Q: What does r²SCAN give for monoclinic Rh2FeLa6 (space group P2_1/c)?
A: The electrons per atom (filled shells, La 5d) is 2.2, the band centre from the Fermi level (filled shells, La 5d) is -1.65 eV, the electrons per atom (filled shells, La 4f) is 0.2, the band centre from the Fermi level (filled shells, La 4f) is -1.58 eV, the electrons per atom (filled shells, Fe 3d) is 7.0 and the band centre from the Fermi level (filled shells, Fe 3d) is -1.36 eV.

Task: estimate the r2SCAN+rVV10 result for paraelectric SbSI (space group Pnma).
Answer: bulk over shear modulus 1.75, longitudinal sound speed 2.70 km/s, transverse sound speed 1.54 km/s, mean sound speed 1.71 km/s, Debye temperature 164 K and minimum lattice thermal conductivity 0.33 W/(m K)

Task: estimate the r2SCAN+rVV10 result for rhombohedral Ga2Cu2Ca5As4S2 (space group R3m).
Answer: formation energy -1.29 eV per atom

Q: What does r2SCAN+SOC give for a neutral cadmium vacancy (site 1 of 3) in triclinic Zn3Cd3STe5 (space group P1) (24-atom supercell, referenced to the pure elements) (remark: doubtful: it includes the strain energy of another functional's geometry)?
A: The formation energy is 2.49 eV.

Task: estimate the r2SCAN+rVV10 with HSE06 band edges result for a substitutional oxygen impurity at the arsenic site in triclinic AlK3As2 (space group P-1) (2i site, fractional coordinates 0.37, 0.28, 0.65, growth regime where this defect forms most readily) (remark: further charges may be stable).
Answer: formation energy with Fermi level at valence band top (charge +1) 0.08 eV and formation energy with Fermi level at valence band top (charge -1) 2.65 eV

Q: What does r²SCAN give for the (130) surface of Sc3O4 (space group Cmcm)?
A: The work function is 2.36 eV.

In the lab, Zr0.25Ti0.75 (alloy, α (hcp), P63/mmc) shows a band gap of 0 eV (a metal, no gap).
Task: estimate the HSE06 result for orthorhombic ordered Zr0.25Ti0.75 (space group Cmcm).
Answer: computed band gap 0.00 eV

Task: estimate the r²SCAN result for monoclinic UCsP3O11 (space group P2_1/c).
Answer: energy above hull 0.0 meV/atom, cohesive energy 5.60 eV/atom, density 4.22 g/cm³ and formation energy with spin-orbit coupling -2.635 eV/atom

Task: estimate the r²SCAN result for tetragonal Sn3CuPt4La2 (space group P-4m2).
Answer: states at the Fermi level 0.47 per eV per atom

Task: estimate the r²SCAN result for Mn12Zn4CN3 (space group P4/mmm).
Answer: log moment slope with log volume 0.70 and hydrostatic bulk modulus 125 GPa

Q: What does revPBE give for triclinic YbNaP2S6 (space group P-1)?
A: The lattice constant a is 7.173 Å, the lattice constant b is 7.438 Å, the lattice constant c is 9.465 Å, the cell angle α is 85.37 degrees, the cell angle β is 87.42 degrees and the cell angle γ is 87.97 degrees.

Q: What does HSE06 give for RbCdPuS3 (space group P21/m)?
A: The computed band gap is 2.07 eV.

Task: estimate the r2SCAN+rVV10 result for monoclinic C4H17N2O12P3Zn2 (space group Pc).
Answer: electron mass within layers 0.85 m_e, electron density of states mass 0.95 m_e, effective density of conduction states at 300 K 2.3e+19 per cm³, distance to the next conduction band 0.34 eV, hole mass 12 m_e and hole mass within layers 9.2 m_e

Q: What does r2SCAN+rVV10 give for CuPN2 (110) [I-42d] on top of zirconium diselenide (0001) [P-3m1]?
A: The work of separation is 0.51 J/m², the shortest distance across is 2.47 Å and the interface dipole is 0.09 eV.

Q: What does r2SCAN+U give for monoclinic CrInBi2O6 (space group P2_1/c)?
A: The other spins edge below the valence band top is 0.59 eV and the other spins edge above the conduction band bottom is 0.42 eV.

Q: What does r²SCAN give for orthorhombic Hf2WO12P2 (space group Pbcn)?
A: The energy above hull is 0.0 meV/atom, the cohesive energy is 6.55 eV/atom, the density is 4.99 g/cm³ and the formation energy with spin-orbit coupling is -2.926 eV/atom.